formula	space group	theory	remark	result
Bi4 Ti1	Ibam	BEEF-vdW	-	conventional cell volume 608.3 Å³; number of atoms in the cell 20
LiCuTa2S4	Pnnm	r²SCAN+rVV10	-	conventional cell volume 244.0 Å³; number of formula units Z 2
Al1 Ga1 Ge2 O8 Sr1	P3	SevenNet-l3i5 (machine-learned potential)	-	conventional cell volume 200.5 Å³; number of atoms in the cell 13
Co1 Hf3	Cmcm	DFT-r2SCAN	-	conventional cell volume (16 atoms) 305.3 Å³
SbAuS3	C2/c	PET-MAD-S 1.6+D3(BJ) (machine-learned potential)	-	conventional cell volume (20 atoms) 449.6 Å³
cubic perovskite PbSnO3	Pm-3m	DFT-PBE	-	conventional cell volume 69.68 Å³; number of atoms in the cell 5
CdZn(SCN)4	P1	DFT-r2SCAN	-	conventional cell volume 330.5 Å³; number of atoms in the cell 14
B1 Ba2 H1 N2	R-3m	DFT-HSE06	-	conventional cell volume (hexagonal axes) 398.2 Å³; number of formula units Z 3; volume per atom 22.12 Å³
Cl2 H1 Lu1	P63/mmc	rev-vdW-DF2	-	conventional cell volume (Z = 2) 147.8 Å³
O4 Pa1 Tl1	P4/nbm	DFT-r2SCAN	-	conventional cell volume 159.7 Å³; number of formula units Z 2
PbFCl-type SrFI	-	DFT-PBE	doubtful	conventional cell volume 180.7 Å³; number of formula units Z 2
Ga1 N4 Sc2 Y1	R3m	PET-MAD-S 1.6+D3(BJ) (machine-learned potential)	-	conventional cell volume (hexagonal axes) 274.8 Å³; number of atoms in the cell 24